Computed values

With r²SCAN, we obtain for Sc2PtZn [P4/mmm, no. 123] a real dielectric function ε_1(633 nm) of -4.9 and an imaginary part of the dielectric constant at a wavelength of 633 nm of 10.
Calculations on BaAg2GeTe4 [I222] with r2SCAN+rVV10 yield a real dielectric function ε_1(633 nm) of 13 and an imaginary part of the dielectric constant at a wavelength of 633 nm of 3.5.
Calculations on BaPtAg [P-6m2] with r²SCAN yield a real dielectric function ε_1(633 nm) of 3.9 and an imaginary part of the dielectric constant at a wavelength of 633 nm of 10.
Calculations on Pd8Si2Te [C2/m, no. 12] with r²SCAN yield a real dielectric function ε_1(633 nm) of -4.4 and an imaginary part of the dielectric constant at a wavelength of 633 nm of 18.
Calculations on Y4SbTe3 [I4/mmm] with r2SCAN+rVV10 yield a real dielectric function ε_1(633 nm) of 2.2 and an imaginary part of the dielectric constant at a wavelength of 633 nm of 2.7.
With r²SCAN, we obtain for MgAuAl4Ge2 [R-3m, no. 166] a real dielectric function ε_1(633 nm) of 16 and an imaginary part of the dielectric constant at a wavelength of 633 nm of 12.
Calculations on BaCa4Zn5 [P4/mmm] with r²SCAN yield a real dielectric function ε_1(633 nm) of -5.0 and an imaginary part of the dielectric constant at a wavelength of 633 nm of 9.3.
Calculations on Ni2PtIn [I4/mmm, no. 139] with r²SCAN yield a real dielectric function ε_1(633 nm) of -8.8 and an imaginary part of the dielectric constant at a wavelength of 633 nm of 18.
Calculations on La5RhSn2 [Pbam, no. 55] with r²SCAN yield a real dielectric function ε_1(633 nm) of 2.0 and an imaginary part of the dielectric constant at a wavelength of 633 nm of 17.
With r²SCAN, we obtain for In8Sn2Bi [C2/m, no. 12] a real dielectric function ε_1(633 nm) of -35 and an imaginary part of the dielectric constant at a wavelength of 633 nm of 21.
With r²SCAN, we obtain for RhIrAl4 [C2/m] a real dielectric function ε_1(633 nm) of 15 and an imaginary part of the dielectric constant at a wavelength of 633 nm of 12.
With r²SCAN, we obtain for V4Mo3Rh [Pmmm] a real dielectric function ε_1(633 nm) of -8.6 and an imaginary part of the dielectric constant at a wavelength of 633 nm of 32.